DFT results

compound, symmetry, case, functional, remark, result
Ti4RhIr, #12, -, DFT-r2SCAN, -, mean Bader atomic volume of rhodium 20.7 Å3; mean Bader atomic volume of iridium 22.8 Å3
La5AgPb3, #193, "Ca_La (14-fold site), substitution level 1/20", DFT-r2SCAN, -, electronic DOS in a window of about ±0.4 eV centered on the Fermi energy 0.850 states/eV per atom
C12H8Cl2CoN4S2 (100), #2, "H-terminated, with Cl, a half layer of C, H, C, CS (out of C2HS), 2 C, N, a half layer of H and CHN beneath, from the bulk band edges", r2SCAN+rVV10, -, valence band maximum below the vacuum level 4.84 eV
BaCa5Zn6, #65, -, DFT-r2SCAN, -, bulk modulus B 33 GPa
CaPd3Bi, #74, -, DFT-r2SCAN, -, Fermi-level DOS including spin-orbit effects 0.35 per eV per atom
Ni7Pt5, C2/m, -, DFT-r2SCAN, -, magnetization 0.59 T; spin polarization at EF -65 %
LiPaF6, #148, -, DFT-r2SCAN, -, per-atom electron population of the occupied Pa(6d) states 1.3; occupied Pa 6d band centre relative to the VBM -2.35 eV; per-atom electron population of the occupied Pa(5f) states 1.3; occupied Pa 5f band centre relative to the VBM -1.42 eV; per-atom electron population of the occupied F(2p) states 5.4; occupied F 2p band centre relative to the VBM -1.42 eV
ordered Ge1.5Sn1.5C, #160, -, MACE-MPA-0 (machine-learned potential), -, wavenumber of the lowest-lying optical phonon at the Brillouin zone centre (negative if imaginary) 27.54 1/cm
NiGe2, Pnnm, -, DFT (LDA), doubtful: it includes the strain energy of another functional's geometry, ΔHf -0.20 eV/atom
V5Ge3B, #193, -, DFT-r2SCAN, -, per-axis rms displacement of V atoms from equilibrium at 0 K 0.038 Å; per-axis rms displacement of Ge atoms from equilibrium at 0 K 0.036 Å; per-axis rms displacement of B atoms from equilibrium at 0 K 0.058 Å
Zr10Ir3Pt3, #189, 193Ir Mössbauer effect, DFT-r2SCAN, -, "δIS (Ir, rel. to Ir metal) 2.08 mm/s"
Tb2FeSi2, #12, -, DFT-r2SCAN, -, Curie-Weiss temperature ΘCW (4f moments not included) -356 K